Simulation summary

We ran r²SCAN+U on NiRhAsO6 (P-31c) (at 300 K) and found that its 50% quantile of the κ$_{L}$-weighted phonon frequency distribution is 84 cm^-1 and its 90% quantile of the κ$_{L}$-weighted phonon frequency distribution is 205 cm^-1.

We ran DFT (r2SCAN) on tetragonal SiS$_{2}$ (I$\bar{4}$2d, tetragonal) (calculated at 300 K) and found that its 50% quantile of the κ$_{L}$-weighted phonon frequency distribution is 78 cm^-1 and its 90% quantile of the κ$_{L}$-weighted phonon frequency distribution is 186 cm^-1.

We ran DFT (r2SCAN) on WAl$_{5}$ (P6$_{3}$22, hexagonal) (calculated at 600 K) and found that its 50% quantile of the κ$_{L}$-weighted phonon frequency distribution is 87 cm^-1 and its 90% quantile of the κ$_{L}$-weighted phonon frequency distribution is 280 cm^-1.

When K$_{3}$Sc$_{3}$SnS$_{8}$ (R$\bar{3}$m, rhombohedral) (calculated at 600 K) is calculated with DFT (r2SCAN), the 50% quantile of the κ$_{L}$-weighted phonon frequency distribution is 49 cm^-1 and the 90% quantile of the κ$_{L}$-weighted phonon frequency distribution is 207 cm^-1.

When Ho(SeO3)F (P21/c) (at 600 K) is calculated with DFT (r2SCAN), the 50% quantile of the κ$_{L}$-weighted phonon frequency distribution is 51 cm^-1 and the 90% quantile of the κ$_{L}$-weighted phonon frequency distribution is 211 cm^-1.

We ran r²SCAN+rVV10 on NdSBr (P21/c) (at 300 K) and found that its 50% quantile of the κ$_{L}$-weighted phonon frequency distribution is 41 cm^-1 and its 90% quantile of the κ$_{L}$-weighted phonon frequency distribution is 237 cm^-1.

We ran DFT (r2SCAN) on BeGeAs2 (I-42d) (at 300 K) and found that its 50% quantile of the κ$_{L}$-weighted phonon frequency distribution is 56 cm^-1 and its 90% quantile of the κ$_{L}$-weighted phonon frequency distribution is 131 cm^-1.

We ran DFT (r2SCAN) on GaO (P4$_{1}$2$_{1}$2, tetragonal) (calculated at 300 K) and found that its 50% quantile of the κ$_{L}$-weighted phonon frequency distribution is 50 cm^-1 and its 90% quantile of the κ$_{L}$-weighted phonon frequency distribution is 143 cm^-1.

When Nd2MgTiO6 (P21/c) (at 300 K) is calculated with DFT (r2SCAN), the 50% quantile of the κ$_{L}$-weighted phonon frequency distribution is 57 cm^-1 and the 90% quantile of the κ$_{L}$-weighted phonon frequency distribution is 132 cm^-1.

We ran r²SCAN+rVV10 on orthorhombic SiP2 (Pnma) (at 600 K) and found that its 50% quantile of the κ$_{L}$-weighted phonon frequency distribution is 83 cm^-1 and its 90% quantile of the κ$_{L}$-weighted phonon frequency distribution is 191 cm^-1.

When T′-Pr$_{2}$CuO$_{4}$ (I4/mmm, tetragonal) (calculated at 600 K) is calculated with DFT (r2SCAN), the 50% quantile of the κ$_{L}$-weighted phonon frequency distribution is 89 cm^-1 and the 90% quantile of the κ$_{L}$-weighted phonon frequency distribution is 412 cm^-1.

When cubic Rb$_{2}$Se (calculated at 300 K) is calculated with r²SCAN+rVV10, the 50% quantile of the κ$_{L}$-weighted phonon frequency distribution is 32 cm^-1 and the 90% quantile of the κ$_{L}$-weighted phonon frequency distribution is 75 cm^-1.

We ran r²SCAN+rVV10 on BaMgBiF (P4/nmm) (at 300 K) and found that its 50% quantile of the κ$_{L}$-weighted phonon frequency distribution is 45 cm^-1 and its 90% quantile of the κ$_{L}$-weighted phonon frequency distribution is 99 cm^-1.

We ran DFT (r2SCAN) on SrZnPF (P4/nmm, tetragonal) (calculated at 300 K) and found that its 50% quantile of the κ$_{L}$-weighted phonon frequency distribution is 63 cm^-1 and its 90% quantile of the κ$_{L}$-weighted phonon frequency distribution is 132 cm^-1.

When o-HoMnO$_{3}$ (calculated at 600 K) is calculated with r²SCAN+U, the 50% quantile of the κ$_{L}$-weighted phonon frequency distribution is 67 cm^-1 and the 90% quantile of the κ$_{L}$-weighted phonon frequency distribution is 418 cm^-1.

When Ba$_{4}$Ta$_{2}$WO$_{12}$ (R3m, rhombohedral) (calculated at 300 K) is calculated with DFT (r2SCAN), the 50% quantile of the κ$_{L}$-weighted phonon frequency distribution is 56 cm^-1 and the 90% quantile of the κ$_{L}$-weighted phonon frequency distribution is 296 cm^-1.

When Ca6SnO8 (Fm-3m) (at 600 K) is calculated with DFT (r2SCAN), the 50% quantile of the κ$_{L}$-weighted phonon frequency distribution is 74 cm^-1 and the 90% quantile of the κ$_{L}$-weighted phonon frequency distribution is 239 cm^-1.

When BaHBr (P4/nmm, tetragonal) (calculated at 600 K) is calculated with r²SCAN+rVV10, the 50% quantile of the κ$_{L}$-weighted phonon frequency distribution is 54 cm^-1 and the 90% quantile of the κ$_{L}$-weighted phonon frequency distribution is 98 cm^-1.

When NiGe3P4 (I-42m) (at 300 K) is calculated with DFT (r2SCAN), the 50% quantile of the κ$_{L}$-weighted phonon frequency distribution is 70 cm^-1 and the 90% quantile of the κ$_{L}$-weighted phonon frequency distribution is 127 cm^-1.

We ran DFT (r2SCAN) on SrSnV$_{2}$O$_{8}$ (C2/c, monoclinic) (calculated at 600 K) and found that its 50% quantile of the κ$_{L}$-weighted phonon frequency distribution is 57 cm^-1 and its 90% quantile of the κ$_{L}$-weighted phonon frequency distribution is 735 cm^-1.

When FrNiCoF6 (Imma) (at 300 K) is calculated with r²SCAN+U, the 50% quantile of the κ$_{L}$-weighted phonon frequency distribution is 77 cm^-1 and the 90% quantile of the κ$_{L}$-weighted phonon frequency distribution is 298 cm^-1.

We ran DFT (r2SCAN) on YScO2Te (P21/m) (at 600 K) and found that its 50% quantile of the κ$_{L}$-weighted phonon frequency distribution is 59 cm^-1 and its 90% quantile of the κ$_{L}$-weighted phonon frequency distribution is 298 cm^-1.

When Sr$_{2}$ZnAsP (Cmc2$_{1}$, orthorhombic) (calculated at 600 K) is calculated with r²SCAN+rVV10, the 50% quantile of the κ$_{L}$-weighted phonon frequency distribution is 45 cm^-1 and the 90% quantile of the κ$_{L}$-weighted phonon frequency distribution is 129 cm^-1.

We ran DFT (r2SCAN) on Au3ScO6 (P-1) (at 600 K) and found that its 50% quantile of the κ$_{L}$-weighted phonon frequency distribution is 59 cm^-1 and its 90% quantile of the κ$_{L}$-weighted phonon frequency distribution is 161 cm^-1.